First-principles data

CrPTe (P213)
functional: r²SCAN
energy above hull: 61 meV/atom
cohesive energy: 3.40 eV/atom
density: 5.74 g/cm³
formation energy with spin-orbit coupling: -0.348 eV/atom

TmTaO4 (P2/c), (001) surface, ending in half a plane of O over O, from the bulk band edges
functional: HSE
remark: 4f levels left out
surface electron affinity: 3.10 eV

Li2ErYSe4 (P2/m)
functional: r²SCAN
energy of formation: -1.96 eV per atom

corundum-type Mg4Ta2O9, aluminum substitutional on magnesium, Wyckoff position 4d (1/3, 2/3, 0.31), most favorable growth conditions for the defect
functional: r2SCAN with HSE06 band edges
remark: further charges may be stable
formation energy with Fermi level in mid gap: -0.79 eV

MgAl2Si6O16 (P1), holes
functional: r2SCAN with spin–orbit coupling
remark: The holes are so heavy that they may hop rather than move in bands, which the calculation assumes
Seebeck coefficient at 900 K (doping 1e+18 per cm³): 821 μV/K
Seebeck coefficient at 900 K (doping 1e+19 per cm³): 622 μV/K
Seebeck coefficient at 900 K (doping 1e+20 per cm³): 424 μV/K
Seebeck coefficient at 900 K (doping 1e+21 per cm³): 228 μV/K

Ti2SnTaO8 (Cmmm)
functional: r2SCAN+U
elastic constant (C11): 495 GPa
elastic constant (C12): 32.5 GPa
elastic constant (C13): 156 GPa
elastic constant (C22): 426 GPa
elastic constant (C23): 170 GPa
elastic constant (C33): 436 GPa

C6H4Cl2CuN2 (P21/c)
functional: r2SCAN+rVV10
elastic constant (C11): 24.2 GPa
elastic constant (C12): 6.4 GPa
elastic constant (C13): 11.1 GPa
elastic constant (C22): 23.9 GPa
elastic constant (C23): 11.7 GPa
elastic constant (C33): 30.3 GPa

La3CrC3 (Cmcm)
functional: r²SCAN
interband ε2 (3 eV): 12
interband ε2 (5 eV): 7.3